{"compound": "VMnIrGa", "space_group": "I-4m2", "method": "r2SCAN meta-GGA", "plasma frequency [eV]": 3.74, "rms Fermi velocity [×10⁵ m/s]": 3.67, "resistivity times mean free path [×10⁻¹⁶ Ω m²]": 13.5, "lowest plasma frequency [eV]": 3.36, "highest plasma frequency [eV]": 4.41, "resistivity times mean free path along best axis [×10⁻¹⁶ Ω m²]": 10.7}
{"compound": "Hf3Pt4", "space_group": "R-3", "method": "r2SCAN meta-GGA", "plasma frequency [eV]": 2.75, "rms Fermi velocity [×10⁵ m/s]": 3.25, "resistivity times mean free path [×10⁻¹⁶ Ω m²]": 22.8, "lowest plasma frequency [eV]": 2.48, "highest plasma frequency [eV]": 3.23, "resistivity times mean free path along best axis [×10⁻¹⁶ Ω m²]": 17.2}